DFT results

## Bi4O5Se (No. 67)
r2SCAN+rVV10 results
ρ_calc: 9.17 g cm⁻³
cohesive energy of the solid: 3.89 eV per atom

## KCd4As3 (No. 123)
r2SCAN+rVV10 results
ρ_calc: 5.73 g cm⁻³
cohesive energy of the solid: 2.24 eV per atom

## EuHfN2 (No. 166)
r2SCAN meta-GGA results
ρ_calc: 10.91 g cm⁻³
cohesive energy of the solid: 6.29 eV per atom
electronic DOS g(EF): 0.56 per eV per atom

## Cs2CrS2 (No. 2)
r2SCAN meta-GGA results
ρ_calc: 3.91 g cm⁻³
energy above the lowest-energy combination of other phases: 46 meV atom⁻¹
cohesive energy of the solid: 3.26 eV per atom

## Sr3V2O8 (No. 166)
r2SCAN meta-GGA results
ρ_calc: 4.48 g cm⁻³
energy above the lowest-energy combination of other phases: -101 meV atom⁻¹
cohesive energy of the solid: 6.01 eV per atom

## CuHgSCl (No. 10)
r2SCAN+D4 results
ρ_calc: 6.26 g cm⁻³
expt.: CuHgSCl (orthorhombic): density = 6.16 g/cm³ (295 K, calculated from X-ray cell)

## PuVO4 (I41/amd)
r2SCAN meta-GGA results
ρ_calc: 6.97 g cm⁻³
energy above the lowest-energy combination of other phases: -16 meV atom⁻¹
cohesive energy of the solid: 6.34 eV per atom

## Li2Mn3O7 (No. 12)
r2SCAN+U results
ρ_calc: 4.13 g cm⁻³

## Ru2OsRh2Ir3 (No. 65)
DFT (PBE) results
ρ_calc: 17.23 g cm⁻³
energy above the lowest-energy combination of other phases: 37 meV atom⁻¹
cohesive energy of the solid: 6.92 eV per atom
electronic DOS g(EF): 1.06 per eV per atom

## KBe2F5 (No. 5)
r2SCAN+rVV10 results
ρ_calc: 2.54 g cm⁻³
energy above the lowest-energy combination of other phases: -3 meV atom⁻¹
cohesive energy of the solid: 5.10 eV per atom

## Ca2VBr2Cl4 (No. 12)
DFT (PBE) results
ρ_calc: 2.46 g cm⁻³
energy above the lowest-energy combination of other phases: 28 meV atom⁻¹
cohesive energy of the solid: 3.86 eV per atom

## CaPb2Cl6 (No. 189)
r2SCAN+rVV10 results
ρ_calc: 5.17 g cm⁻³
energy above the lowest-energy combination of other phases: 16 meV atom⁻¹
cohesive energy of the solid: 3.71 eV per atom

## SrPa2O6 (No. 139)
r2SCAN meta-GGA results
ρ_calc: 8.68 g cm⁻³
energy above the lowest-energy combination of other phases: 21 meV atom⁻¹
cohesive energy of the solid: 7.33 eV per atom

## YI (No. 187)
r2SCAN+rVV10 results
ρ_calc: 6.21 g cm⁻³
cohesive energy of the solid: 3.89 eV per atom
electronic DOS g(EF): 0.106 per eV per atom

## MgZnP4 (No. 14)
r2SCAN+rVV10 results
ρ_calc: 2.80 g cm⁻³
energy above the lowest-energy combination of other phases: 34 meV atom⁻¹
cohesive energy of the solid: 3.34 eV per atom

## CsAuO2 (No. 63)
r2SCAN+rVV10 results
ρ_calc: 6.39 g cm⁻³
cohesive energy of the solid: 3.46 eV per atom

## PdPtCu2 (No. 225)
r2SCAN meta-GGA results
ρ_calc: 13.37 g cm⁻³
energy above the lowest-energy combination of other phases: 20 meV atom⁻¹
cohesive energy of the solid: 4.53 eV per atom
electronic DOS g(EF): 0.96 per eV per atom

## B4 MgS
r2SCAN+rVV10 results
ρ_calc: 2.08 g cm⁻³
energy above the lowest-energy combination of other phases: 49 meV atom⁻¹
cohesive energy of the solid: 4.10 eV per atom
expt.: MgS (Fm-3m): density = 2.66 g/cm³ (calculated from X-ray cell), cohesive energy = 739 kJ/mol (heats of formation)

## Ba2LaNbO6 (No. 14)
r2SCAN meta-GGA results
ρ_calc: 6.18 g cm⁻³
cohesive energy of the solid: 6.44 eV per atom

## Li2HPO4·2H2O (No. 1)
r2SCAN+rVV10 results
ρ_calc: 2.14 g cm⁻³
energy above the lowest-energy combination of other phases: 20 meV atom⁻¹
cohesive energy of the solid: 4.29 eV per atom

## Li3Y3Sb4 (I-43d)
r2SCAN meta-GGA results
ρ_calc: 5.56 g cm⁻³
energy above the lowest-energy combination of other phases: 290 meV atom⁻¹
cohesive energy of the solid: 3.58 eV per atom

## KBeBO3 (No. 12)
r2SCAN meta-GGA results
ρ_calc: 2.46 g cm⁻³
energy above the lowest-energy combination of other phases: 35 meV atom⁻¹
cohesive energy of the solid: 5.83 eV per atom

## Li5Sn2 (No. 166)
r2SCAN meta-GGA results
ρ_calc: 3.58 g cm⁻³
energy above the lowest-energy combination of other phases: 0 meV atom⁻¹
cohesive energy of the solid: 2.49 eV per atom
electronic DOS g(EF): 0.15 per eV per atom
expt.: density = 3.5 g/cm³ (rhombohedral, directly measured density)

## NaTl2ScF6 (No. 225)
r2SCAN meta-GGA results
ρ_calc: 6.22 g cm⁻³
energy above the lowest-energy combination of other phases: -36 meV atom⁻¹
cohesive energy of the solid: 4.57 eV per atom